{"formula": "BaSrNF", "sg": "R3m", "xc": "r²SCAN", "electron–LO-phonon coupling constant αe": 1.71, "electron polaron binding energy [meV]": 81, "electron effective mass including polaronic renormalisation [m₀]": 0.53, "average longitudinal optical (LO) phonon energy [meV]": 47}
{"formula": "ScGaS₂", "sg": "P6₃/mmc", "xc": "r²SCAN", "modulus of rigidity [GPa]": 30.9, "elastic modulus (E) [GPa]": 77.1, "Poisson's ratio": 0.25, "mass density [g/cm³]": 3.53, "incompressibility K [GPa]": 51.1, "elastic anisotropy index Aᵁ": 0.14}
{"formula": "bcc Cs (111) on a hexagonal MoS₂ (0001) substrate", "xc": "r²SCAN+rVV10", "smallest cross-interface atomic separation [Å]": 3.32, "dipole potential step across the interface [eV]": -2.62}
{"formula": "Y₄N₂Te₂S", "sg": "C2/m", "xc": "r²SCAN with spin–orbit coupling", "remark": "The undoped crystal's own electrons and holes change the coefficient by 10 μV/K or more up to 10¹⁸ per cm³ at 900 K, and the second set's often at heavier doping and lower temperature too. Those values hang on the gap, and on giving electrons and holes the same relaxation time. r2SCAN usually makes a gap too narrow. HSE06 gives these bands a gap of 1.51 eV", "σ/τ (undoped, best-conducting axis, 600 K) [×10¹⁸ per Ω m s]": 0.00039, "σ/τ (undoped, best-conducting axis, 900 K) [×10¹⁸ per Ω m s]": 0.024, "undoped σ/τ along the second-best conducting axis at 600 K [×10¹⁸ per Ω m s]": 8.6e-05, "undoped σ/τ along the second-best conducting axis at 900 K [×10¹⁸ per Ω m s]": 0.0046, "undoped conductivity-to-relaxation-time ratio in the third most conductive principal direction at 600 K [×10¹⁸ per Ω m s]": 2.4e-05, "undoped conductivity-to-relaxation-time ratio in the third most conductive principal direction at 900 K [×10¹⁸ per Ω m s]": 0.0022}
{"formula": "TiCuZn₂", "sg": "P4/mmm", "xc": "r²SCAN", "average Bader charge of Ti [e]": 1.02, "average Bader charge of Cu [e]": -0.20, "average Bader charge of Zn [e]": -0.41}
{"formula": "KPt₂S₃", "sg": "R3̄m", "case": "Vac_S center", "xc": "r²SCAN with HSE06 band edges", "zero-phonon energy for electron capture at a centre of charge +1 [eV]": 1.59, "relaxation energy for electron capture in charge state +1 [eV]": 0.26, "avg. phonon energy (e⁻ capture at q = +1) [meV]": 21, "lower bound on the HR factor for electron capture at charge +1": 12.1, "classical barrier for electron capture by multiphonon emission at a center of charge +1 [eV]": 1.70, "PL band maximum ħω_max for radiative capture of a CBM electron in charge state +1 [eV]": 1.33}
{"formula": "NbIr₃", "sg": "Pm3̄m", "case": "under 2 GPa", "xc": "r²SCAN", "lowest zone-center optical phonon frequency (negative if imaginary) [cm^-1]": 138.6}
{"formula": "Ba₂InGaSe₅", "sg": "Cmc2₁", "xc": "r²SCAN+rVV10 shifted to the HSE06 gap", "index of refraction for a-polarized light (589 nm)": 2.86, "refractive index along the b axis at 589 nm": 2.73, "nc(589 nm)": 2.88}
{"formula": "LiTaSe₂", "sg": "R3̄m", "xc": "HSE", "atomic volume [Å³/atom]": 18}
{"formula": "LaNi₂P₂", "sg": "I4/mmm", "xc": "r²SCAN", "La 5d PDOS at EF (states/eV/La atom)": 0.54, "La 4f PDOS at EF (states/eV/La atom)": 0.13, "Ni 3d PDOS at EF (states/eV/Ni atom)": 0.66, "P 3p PDOS at EF (states/eV/P atom)": 0.42}
{"formula": "CsRbK₂OI₂", "sg": "I4mm", "xc": "r²SCAN+rVV10", "enthalpy of formation [eV/atom]": -1.5}
{"formula": "YSeO₃F", "sg": "P2₁/m", "case": "(010)-oriented surface, film thickness 10.5 Å", "xc": "r²SCAN+D3(BJ)-ATM", "calculated band-gap energy [eV]": 4.2}
{"formula": "YMgPdZn", "sg": "F-43m", "xc": "r²SCAN", "enthalpy of formation [eV/atom]": -0.5}
{"formula": "La2Pt4Al5", "sg": "Fmmm", "xc": "r²SCAN", "lanthanum electric field gradient (Vzz) [×10²¹ V/m²]": 16.1, "EFG asymmetry (La)": 0.40, "magnitude of e²qQ/h at the La site [MHz]": 80.1, "highest La NQR frequency [MHz]": 16.9}
{"formula": "Au₇Cu", "sg": "Fmmm", "xc": "MACE-MPA-0 (machine-learned potential)", "bulk modulus K [GPa]": 134}
{"formula": "CsAc(SO₄)₂", "sg": "P2₁/m", "xc": "r²SCAN", "shortest S–O distance [Å]": 1.47, "shortest Ac–O distance [Å]": 2.51, "shortest Cs–O distance [Å]": 2.99}